Calculated properties

crystal	symmetry	functional	remark	total magnetic moment per formula unit [μB]
monoclinic H2Mn3O6	C2/m, monoclinic	r²SCAN+U	-	0.00
tetragonal Co3CuNi4	P4/mmm, tetragonal	mBEEF	-	7.96
PbO	Cmcm	r²SCAN+rVV10	-	0.00
AlCO4	Pm	r²SCAN+rVV10	the magnetic order is undecided	0.50
Li3NpS4	Pmmm	PBEsol+SOC	another spin order may be lower	1.73
rhombohedral Bi4PtTe3	R-3m, rhombohedral	r²SCAN+D4	-	0.00
orthorhombic Al2As4MgSi	Cmc2_1, orthorhombic	DFT-r2SCAN	-	0.00
Hf9ZrInGa3C6Sb	P3m1	DFT-PBEsol	-	0.00
orthorhombic CrRb2SiTe4	I222, orthorhombic	DFT-r2SCAN	-	0.00
tetragonal MgN2Si	P4_12_12, tetragonal	DFT-r2SCAN	-	0.00
SrGe2O4	P-1	DFT-r2SCAN	-	0.00
tetragonal K2Np4O13	I4/mmm, tetragonal	DFT-r2SCAN	-	0.00
layered perovskite MoO4Sr2	-	r²SCAN+rVV10	-	0.00
CaLaTe2	Pmmn	DFT-PBE	-	0.00
orthorhombic CuKS3Th	Cmcm, orthorhombic	r²SCAN+rVV10	-	0.00
cubic BGe7Sc16Se32	P-43m, cubic	HSEsol	-	0.00